{"formula": "orthorhombic intermetallic Zn2In", "sg": "Pmmn, orthorhombic", "xc": "LDA", "unit-cell volume (6 atoms) [Å³]": 107.7, "volume per atom [Å³]": 17.95}
{"formula": "monoclinic calcium metaborate (CaB2O4)", "sg": "P2_1/c, monoclinic", "xc": "r2SCAN", "unit cell volume (Z = 8) [Å³]": 502.3}
{"formula": "sulvanite Cu3VS4", "xc": "LDA", "unit cell volume [Å³]": 145.1, "number of formula units Z": 1}
{"formula": "orthorhombic yttrium gallium aluminum nitride (YGa2AlN4)", "sg": "Cmm2, orthorhombic", "xc": "PBE", "unit-cell volume [Å³]": 413.8, "number of atoms in the cell": 32}
{"formula": "tetragonal intermetallic FeCo2Ni3", "sg": "P4mm, tetragonal", "xc": "EAM (force field)", "volume of the conventional unit cell [Å³]": 66.56, "number of formula units Z": 1}
{"formula": "tetragonal cadmium mercury sulfide (CdHgS2)", "sg": "P-4m2, tetragonal", "xc": "PBE+D4", "volume of the unit cell [Å³]": 102.9, "number of formula units Z": 1}
{"formula": "BaCaO2", "sg": "P4/mmm", "xc": "SevenNet-0 (machine-learned potential)", "cell volume [Å³]": 74.68, "number of formula units Z": 1}
{"formula": "orthorhombic RbGe3As3", "sg": "Pnma, orthorhombic", "xc": "r²SCAN+rVV10", "unit cell volume [Å³]": 730.8, "number of formula units Z": 4}
{"formula": "monoclinic K3Na2Sr3Nb4Mo4O24", "sg": "C2, monoclinic", "xc": "r2SCAN", "conventional cell volume [Å³]": 998.4, "number of formula units Z": 2}
{"formula": "cubic platinum silicide (PtSi2)", "sg": "Fm-3m, cubic", "xc": "SCAN", "conventional cell volume (Z = 4) [Å³]": 188.1}
{"formula": "trigonal intermetallic PdCu2", "sg": "P-3m1, trigonal", "xc": "PBE", "cell volume [Å³]": 39.75, "number of formula units Z": 1, "volume per atom [Å³]": 13.25}
{"formula": "tetragonal B2PN", "sg": "P-4m2, tetragonal", "xc": "GFN1-xTB (tight binding)", "cell volume [Å³]": 35.47, "number of formula units Z": 1}
{"formula": "monoclinic hafnium tin selenide (HfSn2Se6)", "sg": "C2/m, monoclinic", "xc": "rVV10", "volume of the unit cell [Å³]": 482.8, "number of atoms in the cell": 18, "volume per atom [Å³]": 26.82}
{"formula": "MgCdZn2O4", "sg": "P4mm", "xc": "PBE+D3", "unit-cell volume [Å³]": 87.30, "number of atoms in the cell": 8}
{"formula": "trigonal intermetallic HfZrTi2Mn8", "sg": "P3m1, trigonal", "xc": "r2SCAN", "cell volume [Å³]": 183.4, "number of formula units Z": 1}
{"formula": "Hf2ZrN4", "sg": "Pnma", "xc": "r2SCAN", "cell volume V [Å³]": 325.4, "number of atoms in the cell": 28}
{"formula": "monoclinic TlIF", "sg": "P2_1/c, monoclinic", "xc": "r²SCAN+rVV10", "unit-cell volume [Å³]": 335.5, "number of atoms in the cell": 12}
{"formula": "rhombohedral strontium hafnium phosphide (SrHfP2)", "sg": "R-3m, rhombohedral", "xc": "LDA", "cell volume (hexagonal axes, 12 atoms) [Å³]": 256.5}
{"formula": "trigonal chromium manganese telluride (CrMnTe2)", "sg": "P-3m1, trigonal", "xc": "PET-OMat-S (machine-learned potential)", "cell volume V (4 atoms) [Å³]": 92.74}
{"formula": "orthorhombic Ba2TiSTe2Se", "sg": "Immm, orthorhombic", "xc": "r2SCAN", "volume of the conventional unit cell [Å³]": 430.8, "number of formula units Z": 2}
{"formula": "PdPtNi2Si4", "sg": "P1", "xc": "PBEsol", "volume of the conventional unit cell [Å³]": 106.4, "number of atoms in the cell": 8}
{"formula": "trigonal magnesium zinc cadmium telluride (Mg3ZnCd2Te6)", "sg": "P31m, trigonal", "xc": "PBEsol", "cell volume [Å³]": 392.3, "number of formula units Z": 1}
{"formula": "rhombohedral intermetallic Cu3PdNi4", "sg": "R-3m, rhombohedral", "xc": "EAM (force field)", "unit cell volume (hexagonal axes) [Å³]": 282.5, "number of formula units Z": 3}
{"formula": "tetragonal yttrium scandium nitride (YSc4N5)", "sg": "I4/m, tetragonal", "xc": "PBEsol", "cell volume V (20 atoms) [Å³]": 236.0}